Eliashberg theory (on r2SCAN's linear response, with PBEsol's spin-orbit correction) gives VHfB4 (space group P6/mmm) a product of λ and the phonons' mean square energy in r2SCAN, with any correction for spin-orbit coupling of 974 meV² and a logarithmic mean energy of the phonons that couple in r2SCAN, with any correction for spin-orbit coupling of 39.8 meV.

r2SCAN gives Nb5Ba2O9 (space group P4/mmm) a product of λ and the phonons' mean square energy in r2SCAN, with any correction for spin-orbit coupling of 363 meV², a logarithmic mean energy of the phonons that couple in r2SCAN, with any correction for spin-orbit coupling of 33.3 meV and a thermodynamic critical field at 0 K of 0 mT.